Zr$_{2}$WTiTe$_{8}$ (C2/m) was studied in PBEsol+DMFT, where its electronic heat capacity coefficient γ equals 20.05 mJ/(mol K²).
Within r²SCAN+U, Zn$_{2}$Mn(PO$_{4}$)$_{2}$ (P2$_{1}$/c) is found to have an isochoric heat capacity (50 K) of 42 J/(mol K), an isochoric heat capacity (100 K) of 101 J/(mol K), an isochoric heat capacity (200 K) of 177 J/(mol K), an isochoric heat capacity (298 K) of 221 J/(mol K), an isochoric heat capacity (600 K) of 285 J/(mol K) and an isochoric heat capacity (1000 K) of 308 J/(mol K).
NiCu$_{4}$Ga (C2/m) was studied in r2SCAN, where its energy above hull equals 48 meV/atom, its cohesive energy equals 3.93 eV/atom, its states at Fermi level equals 0.39 per eV per atom, its unenhanced Sommerfeld coefficient equals 5.52 mJ/(mol K²) and its density equals 9.09 g/cm³.
SrCa2Bi2 (P-3m1) was studied in r²SCAN+rVV10, where its isochoric heat capacity (50 K) equals 64.0 J/(mol K), its isochoric heat capacity (100 K) equals 99.5 J/(mol K), its isochoric heat capacity (200 K) equals 117.0 J/(mol K), its isochoric heat capacity (298 K) equals 121.0 J/(mol K), its isochoric heat capacity (600 K) equals 124.0 J/(mol K) and its isochoric heat capacity (1000 K) equals 124.5 J/(mol K).
Mg$_{2}$Ge$_{2}$PN$_{3}$ (C2) was studied in PET-OMAD-S (machine-learned potential), where its mean linear thermal expansion coefficient at 300 K equals 6.040 10⁻⁶/K, its mean Grüneisen parameter at 300 K equals 0.900, its heat capacity at constant pressure at 300 K equals 152.64 J/(mol K) and its entropy at 298.15 K equals 145.68 J/(mol K).
LaRhGe (P$\bar{6}$m2) was studied in PBEsol+DMFT (remark: doubtful: differences from other cells or methods may come from unequal k-meshes, smearings or other settings), where its electronic heat capacity coefficient γ equals 7.530 mJ/(mol K²).
ZrCu$_{2}$Ag (Fm$\bar{3}$m) was studied in r2SCAN, where its energy above hull equals 83 meV/atom, its cohesive energy equals 4.15 eV/atom, its states at Fermi level equals 0.67 per eV per atom, its unenhanced Sommerfeld coefficient equals 6.32 mJ/(mol K²) and its density equals 8.77 g/cm³.
Nb2Mn (P-3m1) was studied in PBEsol+DMFT, where its electronic heat capacity coefficient γ equals 6.078 mJ/(mol K²).
Within r2SCAN, Sr(OH)Br (C2/m) is found to have a vibrational entropy (50 K) of 18.4 J/(mol K), a vibrational entropy (100 K) of 45.6 J/(mol K), a vibrational entropy (200 K) of 87.6 J/(mol K), a vibrational entropy (298 K) of 117.2 J/(mol K), a vibrational entropy (600 K) of 176.0 J/(mol K) and a vibrational entropy (1000 K) of 222.0 J/(mol K).
La$_{3}$Mg$_{4}$Al$_{2}$ (C2/m) was studied in r2SCAN, where its energy above hull equals 102 meV/atom, its cohesive energy equals 3.05 eV/atom, its states at Fermi level equals 0.71 per eV per atom, its unenhanced Sommerfeld coefficient equals 15.12 mJ/(mol K²) and its density equals 3.81 g/cm³.
IrHCl6 (C2/m, monoclinic) was studied in r²SCAN+rVV10, where its energy above hull equals 40 meV/atom, its cohesive energy equals 2.78 eV/atom, its states at Fermi level equals 0.48 per eV per atom, its unenhanced Sommerfeld coefficient equals 9.04 mJ/(mol K²), its density equals 3.91 g/cm³ and its formation energy with spin-orbit coupling equals -0.574 eV/atom.
Ta$_{2}$FePd (P4/mmm) was studied in r2SCAN, where its energy above hull equals 120 meV/atom, its cohesive energy equals 6.28 eV/atom, its states at Fermi level equals 0.58 per eV per atom, its unenhanced Sommerfeld coefficient equals 5.48 mJ/(mol K²), its density equals 14.25 g/cm³ and its formation energy with spin-orbit coupling equals -0.116 eV/atom.